Calculated properties

PBEsol+DMFT predicts that Ta5VC6 (No. 164) has an electronic heat capacity coefficient γ of 9.22 mJ/(mol K²).

r2SCAN predicts that MgPt2Cu (No. 65) has an energy above hull of 33 meV/atom, a cohesive energy of 4.79 eV/atom, a states at Fermi level of 0.34 per eV per atom, an unenhanced Sommerfeld coefficient of 3.24 mJ/(mol K²), a density of 13.85 g/cm³ and a formation energy with spin-orbit coupling of -0.513 eV/atom.

r2SCAN predicts that Zn2BeO3 (No. 44) has a vibrational entropy (50 K) of 6.0 J/(mol K), a vibrational entropy (100 K) of 24.0 J/(mol K), a vibrational entropy (200 K) of 64.2 J/(mol K), a vibrational entropy (298 K) of 101.4 J/(mol K), a vibrational entropy (600 K) of 187.8 J/(mol K) and a vibrational entropy (1000 K) of 259.8 J/(mol K).

r2SCAN gives YAg2InO4 (No. 164) an isochoric heat capacity (50 K) of 48.0 J/(mol K), an isochoric heat capacity (100 K) of 85.6 J/(mol K), an isochoric heat capacity (200 K) of 139.2 J/(mol K), an isochoric heat capacity (298 K) of 165.6 J/(mol K), an isochoric heat capacity (600 K) of 189.6 J/(mol K) and an isochoric heat capacity (1000 K) of 196.0 J/(mol K).

r2SCAN gives Ca2Ni3Ga4 (No. 69) an energy above hull of 125 meV/atom, a cohesive energy of 3.67 eV/atom, a states at Fermi level of 0.50 per eV per atom, an unenhanced Sommerfeld coefficient of 10.53 mJ/(mol K²) and a density of 5.86 g/cm³.

r2SCAN gives Ca3PtIn3Sn2 (No. 189) an energy above hull of 0.0 meV/atom, a cohesive energy of 3.59 eV/atom, a states at Fermi level of 0.26 per eV per atom, an unenhanced Sommerfeld coefficient of 5.49 mJ/(mol K²), a density of 6.58 g/cm³ and a formation energy with spin-orbit coupling of -0.737 eV/atom.

PBEsol+DMFT gives MoCr2Al (No. 225) an electronic heat capacity coefficient γ of 32.736 mJ/(mol K²).

r2SCAN predicts that ThCd2Sn (No. 123) has an energy above hull of 22 meV/atom, a cohesive energy of 3.17 eV/atom, a states at Fermi level of 0.51 per eV per atom, an unenhanced Sommerfeld coefficient of 4.84 mJ/(mol K²), a density of 9.22 g/cm³ and a formation energy with spin-orbit coupling of -0.331 eV/atom.

r2SCAN predicts that cristobalite-type boron arsenate (BAsO4) has a vibrational entropy (50 K) of 4.2 J/(mol K), a vibrational entropy (100 K) of 16.8 J/(mol K), a vibrational entropy (200 K) of 47.4 J/(mol K), a vibrational entropy (298 K) of 77.4 J/(mol K), a vibrational entropy (600 K) of 152.4 J/(mol K) and a vibrational entropy (1000 K) of 220.8 J/(mol K).

r2SCAN predicts that Mo4Cr3 (I4/mmm) has an energy above hull of 144 meV/atom, a cohesive energy of 4.57 eV/atom, a states at Fermi level of 0.28 per eV per atom, an unenhanced Sommerfeld coefficient of 4.62 mJ/(mol K²) and a density of 8.88 g/cm³.

PBEsol+DMFT predicts that ZrRhPdAg (No. 47) has an electronic heat capacity coefficient γ of 1.804 mJ/(mol K²).

r²SCAN+U gives Ba2FeO4 (No. 139) an energy above hull of 9 meV/atom, a states at Fermi level of 0.08 per eV per atom, an unenhanced Sommerfeld coefficient of 1.40 mJ/(mol K²) and a density of 6.22 g/cm³.

r2SCAN gives Y3Ir2Ga7 (No. 65) an energy above hull of 47 meV/atom, a cohesive energy of 4.63 eV/atom, a states at Fermi level of 0.43 per eV per atom, an unenhanced Sommerfeld coefficient of 12.2 mJ/(mol K²), a density of 8.16 g/cm³ and a formation energy with spin-orbit coupling of -0.754 eV/atom.

PBEsol+DMFT gives NbRhSb (No. 216) an electronic heat capacity coefficient γ of 16.419 mJ/(mol K²).

r²SCAN+rVV10, harmonic, at constant volume predicts that Tb5GeTe4 (No. 87) has a harmonic heat capacity at 298 K by r2SCAN of 243 J/(mol K).

r2SCAN gives Cr3Pt (No. 223) an isochoric heat capacity (50 K) of 20.4 J/(mol K), an isochoric heat capacity (100 K) of 56.8 J/(mol K), an isochoric heat capacity (200 K) of 85.2 J/(mol K), an isochoric heat capacity (298 K) of 92.8 J/(mol K), an isochoric heat capacity (600 K) of 98.0 J/(mol K) and an isochoric heat capacity (1000 K) of 99.2 J/(mol K).